Computed values

Within PBEsol+DMFT, trigonal Zr2NbVN4 (P3m1) is found to have an electronic specific heat coefficient Cel/T of 12.104 mJ/(mol K²).
Within PBEsol+DMFT, B20 CrGe (P213) (under an applied pressure of 3 GPa) is found to have an electronic specific heat coefficient Cel/T of 12.214 mJ/(mol K²).
Within PBEsol+DMFT, tetragonal Co4PtNi4 (I4/mmm) (under uniaxial strain of -2.4% in the [100] direction) is found to have an electronic specific heat coefficient Cel/T of 208.35 mJ/(mol K²).
Within PBEsol+DMFT, cubic NiAgTe (F-43m) (with the lattice vectors of NiCuTe) is found to have an electronic specific heat coefficient Cel/T of 4.038 mJ/(mol K²).
Within PBEsol+DMFT, the tetragonal NbIr4Al5(110) surface (P4/mmm) (4.2-Å-thick slab) is found to have an electronic specific heat coefficient Cel/T of 11.00 mJ/(mol K²).
Within PBEsol+DMFT, orthorhombic Nb (Fddd) is found to have an electronic specific heat coefficient Cel/T of 3.168 mJ/(mol K²). Experimentally, Nb (Im-3m) has a Sommerfeld coefficient of 7.9 mJ/(mol K²) (low-temperature calorimetry).
orthorhombic Ti3NbRu3Co (Amm2) was studied in PBEsol+DMFT, where its electronic specific heat coefficient Cel/T equals 24.864 mJ/(mol K²).
tetragonal ReRu2Sb (I4/mmm) was studied in PBEsol+DMFT, where its electronic specific heat coefficient Cel/T equals 11.348 mJ/(mol K²).
hexagonal Zr3Ti3Ge2Si (P-62m) was studied in PBEsol+DMFT, where its electronic specific heat coefficient Cel/T equals 13.608 mJ/(mol K²).
Within PBEsol+DMFT, orthorhombic TiSn (Pnma) is found to have an electronic specific heat coefficient Cel/T of 1.358 mJ/(mol K²).
RuCo2PtAl4 (P4/mmm) was studied in PBEsol+DMFT, where its electronic specific heat coefficient Cel/T equals 10.656 mJ/(mol K²).
Within PBEsol+DMFT, cubic TaCoCu4 (F-43m) is found to have an electronic specific heat coefficient Cel/T of 4.746 mJ/(mol K²).